Simulation summary

Formula	Space group	Case	Method	Electronic relative permittivity ε<sub>el</sub> provided to AMSET
Ba<sub>5</sub>OS<sub>4</sub>	#166	temperature: 900, bands: hse06, carriers: electrons, doping: 19	perturbation theory (r2SCAN)	4.4
CuGa<sub>3</sub>P<sub>2</sub>Se<sub>2</sub>	#42	temperature: 600, bands: hse06, carriers: holes, doping: 19	perturbation theory (r2SCAN)	9.8